Simulation summary

GdSO4Cl [P2_1/c, #14], for T = 300 K by r2SCAN → median mean free path of heat carriers 6.0 nm, median group velocity vg of the heat carriers 2.1 km s⁻¹, median τph (heat carriers) 2.3 ps
CuCaN [P4_2/mmc, #131], for T = 300 K by r2SCAN → median mean free path of heat carriers 14 nm, median group velocity vg of the heat carriers 3.0 km s⁻¹, median τph (heat carriers) 5.1 ps
half-Heusler NiYSb, for T = 600 K by r2SCAN → median mean free path of heat carriers 11 nm, median group velocity vg of the heat carriers 2.6 km s⁻¹, median τph (heat carriers) 4.0 ps
anatase-type TaON, for T = 300 K by r2SCAN → median mean free path of heat carriers 45 nm, median group velocity vg of the heat carriers 2.8 km s⁻¹, median τph (heat carriers) 13 ps
La3AsO3 [C2/m], at 600 K by r2SCAN → median mean free path of heat carriers 6.9 nm, median group velocity vg of the heat carriers 2.1 km s⁻¹, median τph (heat carriers) 3.3 ps
Ba2ScGaSe5 [Cmc21], at 300 K by r2SCAN+rVV10 → median mean free path of heat carriers 23 nm, median group velocity vg of the heat carriers 1.7 km s⁻¹, median τph (heat carriers) 12 ps
Pt2MgBa3O9 [P6_3/mmc, #194], for T = 300 K by r2SCAN → median mean free path of heat carriers 27 nm, median group velocity vg of the heat carriers 2.4 km s⁻¹, median τph (heat carriers) 11 ps
C40 TaGe2, for T = 300 K by r2SCAN → median mean free path of heat carriers 43 nm, median group velocity vg of the heat carriers 2.8 km s⁻¹, median τph (heat carriers) 16 ps
CoLi8O6 [P6_3cm, #185], for T = 300 K by r2SCAN+U → median mean free path of heat carriers 34 nm, median group velocity vg of the heat carriers 4.3 km s⁻¹, median τph (heat carriers) 6.5 ps
Be4BaLi2O6 [P4/ncc, #130], for T = 600 K by r2SCAN → median mean free path of heat carriers 8.8 nm, median group velocity vg of the heat carriers 2.9 km s⁻¹, median τph (heat carriers) 3.0 ps
IrRu3O8 [Immm, #71], for T = 300 K by r2SCAN → median mean free path of heat carriers 180 nm, median group velocity vg of the heat carriers 3.9 km s⁻¹, median τph (heat carriers) 37 ps
half-Heusler NiLuSb, for T = 600 K by r2SCAN → median mean free path of heat carriers 25 nm, median group velocity vg of the heat carriers 2.4 km s⁻¹, median τph (heat carriers) 9.5 ps
TiAg2TeO6 [R3, #146], for T = 300 K by r2SCAN → median mean free path of heat carriers 5.3 nm, median group velocity vg of the heat carriers 2.2 km s⁻¹, median τph (heat carriers) 2.5 ps
CaGeP2O8 [C2/c, #15], for T = 600 K by r2SCAN → median mean free path of heat carriers 7.7 nm, median group velocity vg of the heat carriers 3.5 km s⁻¹, median τph (heat carriers) 1.9 ps
melilite-type Be2Gd2GeO7, for T = 600 K by r2SCAN → median mean free path of heat carriers 43 nm, median group velocity vg of the heat carriers 3.3 km s⁻¹, median τph (heat carriers) 9.0 ps
LiSmP4O12 [C2/c], at 300 K by r2SCAN → median mean free path of heat carriers 35 nm, median group velocity vg of the heat carriers 3.0 km s⁻¹, median τph (heat carriers) 10 ps
OsFeO4 [I4_1md, #109], for T = 600 K by r2SCAN+U → median mean free path of heat carriers 31 nm, median group velocity vg of the heat carriers 3.2 km s⁻¹, median τph (heat carriers) 8.6 ps
Mg4Te3Se [R3m, #160], for T = 300 K by r2SCAN+rVV10 → median mean free path of heat carriers 83 nm, median group velocity vg of the heat carriers 2.0 km s⁻¹, median τph (heat carriers) 40 ps
BaLaAgS3 [Pnma], at 600 K by r2SCAN+rVV10 → median mean free path of heat carriers 6.9 nm, median group velocity vg of the heat carriers 1.7 km s⁻¹, median τph (heat carriers) 4.5 ps
AlScSe3 [Pnma, #62], for T = 300 K by r2SCAN+rVV10 → median mean free path of heat carriers 71 nm, median group velocity vg of the heat carriers 2.0 km s⁻¹, median τph (heat carriers) 34 ps
BaSi2P2 [P42mc], at 300 K by r2SCAN → median mean free path of heat carriers 99 nm, median group velocity vg of the heat carriers 3.0 km s⁻¹, median τph (heat carriers) 33 ps
AlH3 [Cmcm, #63], for T = 300 K by r2SCAN → median mean free path of heat carriers 77 nm, median group velocity vg of the heat carriers 4.7 km s⁻¹, median τph (heat carriers) 17 ps
olivine CoMgSiO4, for T = 300 K by r2SCAN+U → median mean free path of heat carriers 36 nm, median group velocity vg of the heat carriers 4.1 km s⁻¹, median τph (heat carriers) 8.2 ps
In2Sr3Ge3O12 garnet, for T = 300 K by r2SCAN → median mean free path of heat carriers 73 nm, median group velocity vg of the heat carriers 3.0 km s⁻¹, median τph (heat carriers) 16 ps
Li3Sc(BO3)2 [P21/c], at 300 K by r2SCAN → median mean free path of heat carriers 30 nm, median group velocity vg of the heat carriers 4.0 km s⁻¹, median τph (heat carriers) 6.4 ps
NiFeTeO6 [P42nm], at 600 K by r2SCAN+U → median mean free path of heat carriers 16 nm, median group velocity vg of the heat carriers 3.4 km s⁻¹, median τph (heat carriers) 4.0 ps